* calcium zirconium iron silicide (CaZrFe4Si4) (space group No. 123): r2SCAN avg. Bader vol. (Ca) 12.1 Å3, avg. Bader vol. (Zr) 14.3 Å3, avg. Bader vol. (Fe) 13.0 Å3, avg. Bader vol. (Si) 17.9 Å3
* Sc-Ni-Ag compound ScNi2Ag (space group No. 123): r2SCAN avg. Bader vol. (Sc) 9.9 Å3, avg. Bader vol. (Ni) 14.5 Å3, avg. Bader vol. (Ag) 17.5 Å3
* bismuth antimonide (BiSb2) (space group No. 164): r2SCAN+rVV10 avg. Bader vol. (Bi) 33.5 Å3, avg. Bader vol. (Sb) 31.8 Å3
* RuSe2Br6 (space group No. 12): r2SCAN+rVV10 avg. Bader vol. (Ru) 15.8 Å3, avg. Bader vol. (Se) 21.1 Å3, avg. Bader vol. (Br) 32.7 Å3
* cesium europium fluoride (Cs3EuF6) (space group No. 166): r2SCAN avg. Bader vol. (Cs) 36.7 Å3, avg. Bader vol. (Eu) 15.1 Å3, avg. Bader vol. (F) 18.1 Å3
* CaNiSi2O6 (space group C2/c): r2SCAN+U avg. Bader vol. (Ca) 11.6 Å3, avg. Bader vol. (Ni) 8.7 Å3, avg. Bader vol. (Si) 2.8 Å3, avg. Bader vol. (O) 13.9 Å3
* Sc-Ru-Al compound ScRuAl3 (space group No. 221): r2SCAN avg. Bader vol. (Sc) 11.1 Å3, avg. Bader vol. (Ru) 34.1 Å3, avg. Bader vol. (Al) 11.8 Å3
* Pa3B2C4 (space group No. 71): r2SCAN avg. Bader vol. (Pa) 17.6 Å3, avg. Bader vol. (B) 5.6 Å3, avg. Bader vol. (C) 12.9 Å3
* magnesium indium titanium chloride (MgInTiCl6) (space group No. 9): r2SCAN+U+rVV10 avg. Bader vol. (Mg) 5.5 Å3, avg. Bader vol. (In) 31.0 Å3, avg. Bader vol. (Ti) 9.6 Å3, avg. Bader vol. (Cl) 31.8 Å3
* ZrTiSbAs (space group No. 164): r2SCAN avg. Bader vol. (Zr) 15.1 Å3, avg. Bader vol. (Ti) 11.2 Å3, avg. Bader vol. (Sb) 31.2 Å3, avg. Bader vol. (As) 25.6 Å3
* zirconium copper arsenide (Zr2Cu4As5) (space group No. 139): r2SCAN avg. Bader vol. (Zr) 14.1 Å3, avg. Bader vol. (Cu) 12.7 Å3, avg. Bader vol. (As) 20.3 Å3
* Hf4GeP (space group P4/mcc): r2SCAN avg. Bader vol. (Hf) 17.6 Å3, avg. Bader vol. (Ge) 20.8 Å3, avg. Bader vol. (P) 19.3 Å3
* Sr-Mg compound Sr3Mg11 (space group No. 71): r2SCAN avg. Bader vol. (Sr) 23.9 Å3, avg. Bader vol. (Mg) 30.8 Å3
* C20H12CuN2O4 (space group No. 14): r2SCAN+rVV10 avg. Bader vol. (N) 12.5 Å3, avg. Bader vol. (H) 6.0 Å3, avg. Bader vol. (Cu) 11.1 Å3, avg. Bader vol. (C) 10.1 Å3, avg. Bader vol. (O) 15.5 Å3
* Sc-Rh-Al compound Sc2RhAl (space group No. 216): r2SCAN avg. Bader vol. (Sc) 11.5 Å3, avg. Bader vol. (Rh) 28.6 Å3, avg. Bader vol. (Al) 16.5 Å3
* Ba-Pt compound Ba8Pt5 (space group No. 38): r2SCAN avg. Bader vol. (Ba) 30.9 Å3, avg. Bader vol. (Pt) 41.7 Å3
* Nb-Rh-Pt compound Nb2RhPt6 (space group No. 12): r2SCAN avg. Bader vol. (Nb) 11.7 Å3, avg. Bader vol. (Rh) 14.4 Å3, avg. Bader vol. (Pt) 16.9 Å3
* Pd-Pt-Ga compound Pd5Pt6Ga (space group No. 71): r2SCAN avg. Bader vol. (Pd) 14.0 Å3, avg. Bader vol. (Pt) 16.5 Å3, avg. Bader vol. (Ga) 10.4 Å3
* Er-Tl compound ErTl3 (space group No. 221): r2SCAN avg. Bader vol. (Er) 18.5 Å3, avg. Bader vol. (Tl) 28.5 Å3
* C6H4O2NBr (space group P-1): r2SCAN+rVV10 avg. Bader vol. (C) 10.2 Å3, avg. Bader vol. (H) 5.7 Å3, avg. Bader vol. (O) 15.9 Å3, avg. Bader vol. (N) 7.0 Å3, avg. Bader vol. (Br) 34.5 Å3
* Nb2Ir2GeSi (space group No. 6): r2SCAN avg. Bader vol. (Nb) 13.8 Å3, avg. Bader vol. (Ir) 22.8 Å3, avg. Bader vol. (Ge) 17.0 Å3, avg. Bader vol. (Si) 15.2 Å3
* Cu2FeGeSe4 (space group No. 121): r2SCAN avg. Bader vol. (Cu) 15.0 Å3, avg. Bader vol. (Fe) 14.6 Å3, avg. Bader vol. (Ge) 16.8 Å3, avg. Bader vol. (Se) 28.0 Å3
* yttrium rhodium iridium germanide (Y2RhIrGe2) (space group No. 26): r2SCAN avg. Bader vol. (Y) 14.8 Å3, avg. Bader vol. (Rh) 21.6 Å3, avg. Bader vol. (Ir) 24.3 Å3, avg. Bader vol. (Ge) 18.4 Å3
* La2CuGa (space group P4/mmm): r2SCAN avg. Bader vol. (La) 24.5 Å3, avg. Bader vol. (Cu) 24.8 Å3, avg. Bader vol. (Ga) 28.4 Å3